{"compound": "CuIr15O36", "space_group": "P2/m, No. 10", "method": "DFT-r2SCAN", "conventional cell volume (52 atoms) [Å³]": 570.4}
{"compound": "Mo2Al", "space_group": "P-3m1, No. 164", "method": "MACE-MPA-0 (machine-learned potential)", "conventional cell volume (Z = 1) [Å³]": 46.19}
{"compound": "SnZn2F6", "space_group": "P-62m, No. 189", "method": "SevenNet-0 (machine-learned potential)", "conventional cell volume (Z = 1) [Å³]": 131.2, "volume per atom [Å³]": 14.57}
{"compound": "Mg5CdS2Se2Te2", "space_group": "P1, No. 1", "method": "DFT (LDA)", "conventional cell volume (Z = 1) [Å³]": 324.6, "volume per atom [Å³]": 27.05}